Zr5Sb3S (P63/mcm), dilute Sn solute by DFT-r2SCAN (remark: it replaces Sb; with a chemical potential of -0.97 eV for the replaced atom) -> ΔH$_{sol}$ (elemental solute reference) -0.76 eV
Ba$_2$BiScO$_6$ (Fm$\bar{3}$m, #225) by DFT-r2SCAN -> electron density-of-states effective mass 1.1 m_0, effective density of states for electrons at T = 300 K 3.1e+19 cm^-3, energy difference between the first and second conduction bands 2.93 eV, effective mass (holes) 2.0 m_0, m$_h$* (DOS) 6.8 m_0, N$_v$ at 300 K 4.4e+20 cm^-3
CrB-type ScSi, Na atom occupying a Sc lattice site, 1 out of 14 by DFT-r2SCAN -> ΔE$_{sub}$ 2.40 eV
CaTe2F10 (C2/c) by r2SCAN+rVV10 -> heat of formation -2.73 eV atom⁻¹
Cs2HfI6 (Fm-3m), (331) surface, ending in 2 I (out of CsI3) over CsI (out of CsI3) and Hf by r2SCAN+rVV10 -> out-of-plane displacement of outer iodine atoms (positive away from the slab centre) -0.02 Å
EuRuB (P4/nmm, #129) by r2SCAN+rVV10 -> plasma energy ħω_p 2.78 eV, rms band velocity at the Fermi level 3.13 ×10⁵ m/s, ρ$_{0λ}$ product 21.5 ×10⁻¹⁶ Ω m², smallest principal plasma frequency 1.03 eV, maximum plasma frequency 3.32 eV, ρλ product along the best axis 15.3 ×10⁻¹⁶ Ω m²
WFe$_4$Zn (F$\bar{4}$3m, #216) by DFT-r2SCAN -> interband imaginary permittivity ε″ at 0.5 eV 64, interband imaginary permittivity ε″ at 0.75 eV 60, interband imaginary permittivity ε″ at 1 eV 55, interband imaginary permittivity ε″ at 1.25 eV 39, interband imaginary permittivity ε″ at 1.5 eV 38, interband imaginary permittivity ε″ at 2 eV 24
Pt$_2$CuAl (P4/mmm, #123) by DFT-r2SCAN -> basal-plane resistivity due to electron-phonon scattering at 300 K 12.41 uOhm cm, phonon-limited electrical resistivity ρ$_c$ at 300 K 9.009 uOhm cm, electron-phonon coupling strength λ 0.172, electronic MFP λ$_e$ (T = 300 K) 19.61 nm
calcite-type ZnCO$_3$ by DFT-HSE06 -> magnetic moment per atom 0.00 μB/atom
BaTiF$_6$ (R$\bar{3}$m, #166), (11$\bar{2}$0) surface plane, 7.4 Å thin film by DFT-HSE06 -> surface formation energy 0.16 J/m²
CuBeGaSe$_3$ (Cm, #8), Ga$_{Be}$ defect by r2SCAN with HSE06 band edges (remark: further charges may be stable) -> ε(+1/−1) − E$_v$ 1.51 eV, E$_c$ − ε(+1/−1) 0.28 eV
Y2Cr2S5 (Pca21) by r2SCAN+rVV10 -> maximum local magnetic moment 3.42 μB, saturation magnetisation μ_0M_s 0.00 T, lowest energy among non-FM spin configurations, referenced to FM -27 meV per magnetic atom